First-principles data

We ran DFT (r2SCAN) on NiTiS2 [Pnma] and found that its shear modulus is 66.8 GPa, its E is 166 GPa, its Poisson ratio is 0.24, its calculated density is 4.64 g cm⁻³, its bulk modulus (K) is 108 GPa and its universal anisotropy index A^U is 0.05.
When Zr4AuGa [P4/mcc] is calculated with DFT (r2SCAN), the shear modulus is 34.7 GPa, the E is 94.9 GPa, the Poisson ratio is 0.37, the calculated density is 8.41 g cm⁻³, the bulk modulus (K) is 118 GPa and the universal anisotropy index A^U is 1.1.
We ran r2SCAN+U on Fe3GaO4F4 [P21/m] and found that its shear modulus is 67 GPa and its E is 174 GPa.
When CaTi2O5 [Cmcm] is calculated with DFT (r2SCAN), the shear modulus is 53.2 GPa, the E is 143 GPa, the Poisson ratio is 0.34, the calculated density is 3.56 g cm⁻³, the bulk modulus (K) is 145 GPa and the universal anisotropy index A^U is 0.97.
When BaP8 [P-1] is calculated with r2SCAN+rVV10, the shear modulus is 30 GPa and the E is 74 GPa.
We ran r2SCAN+U on alpha-vanadium oxysulfate and found that its shear modulus is 49.3 GPa and its E is 112 GPa.
We ran DFT (r2SCAN) on VNi3 [Pmmn] and found that its shear modulus is 90.1 GPa, its E is 240 GPa, its Poisson ratio is 0.33, its calculated density is 8.68 g cm⁻³, its bulk modulus (K) is 240 GPa and its universal anisotropy index A^U is 0.71.
When C6H6CuIN2O [P21/c] is calculated with r2SCAN+rVV10, the shear modulus is 7.2 GPa, the E is 19.2 GPa, the Poisson ratio is 0.32, the calculated density is 2.70 g cm⁻³, the bulk modulus (K) is 17.0 GPa and the universal anisotropy index A^U is 0.92.